## cubic Ta3Sn in Pm-3n, (110) slab, terminated by a half-occupied layer of Sn, with Ta beneath
r²SCAN results
directionally averaged tensile surface stress: 3.4 N/m

## monoclinic Zr(C2O4)(OH)2 in C2/c, (11-1) slab, H-terminated, with O beneath
r²SCAN results
directionally averaged tensile surface stress: 0.4 N/m

## hexagonal K5AuP2 in P63/mmc, (10-11) slab, K-terminated, with K, K and KP beneath
r2SCAN+rVV10 results
directionally averaged tensile surface stress: 0.3 N/m

## ψ-Au3In2, (0001) slab, In-terminated, with Au beneath
r²SCAN results
directionally averaged tensile surface stress: 1.4 N/m

## SrPdAs in P63/mmc, (10-10) surface, ending in half a plane of Sr over PdAs
r²SCAN results
directionally averaged tensile surface stress: -0.1 N/m

## orthorhombic BaZnF4 (barium zinc fluoride) in Cmc21, (110) slab, F-terminated, with Zn beneath
r²SCAN results
directionally averaged tensile surface stress: 0.9 N/m

## hexagonal DyNiP in P63/mmc, (10-14) slab, NiP-terminated, with 2 Dy beneath
r²SCAN results
directionally averaged tensile surface stress: 0.6 N/m

## tetragonal RuGa3 in P42/mnm, (100) slab, terminated by a half-occupied layer of Ga, with RuGa2 beneath
r²SCAN results
directionally averaged tensile surface stress: 1.3 N/m

## Mn2TaS6 in C2/m, (20-3) surface, ending in S (out of TaS2) over S (out of MnS2), MnS (out of MnS2), TaS (out of TaS2) and S
r2SCAN+rVV10 results
directionally averaged tensile surface stress: 0.3 N/m

## NaMnF4 in P21/c, (010) surface, ending in F over F
r2SCAN+U results
directionally averaged tensile surface stress: 0.3 N/m

## rhombohedral Hf5CN4 in R-3m, (10-110) slab, Hf5CN4-terminated, with Hf5CN4 beneath
r²SCAN results
directionally averaged tensile surface stress: 4.1 N/m

## monoclinic Bi2NiMnO6 (bismuth nickel manganese oxide) in P21/c, (010) slab, O-terminated, with O beneath
r2SCAN+U results
directionally averaged tensile surface stress: 0.2 N/m

## Pr11Ni4In9 in Cmmm, (100) surface, ending in 2 In (out of Ni2In2) over 2 Pr, Pr, 2 Ni (out of Ni2In2) and 2 In
r²SCAN results
directionally averaged tensile surface stress: 0.4 N/m

## AgBSe2 in P-1, (-111) surface, ending in Ag over Se
r2SCAN+rVV10 results
directionally averaged tensile surface stress: 0.0 N/m

## orthorhombic Nd2US5 in Pnma, (001) slab, S-terminated, with 3 S beneath
r²SCAN results
remark: 4f levels left out
directionally averaged tensile surface stress: 1.4 N/m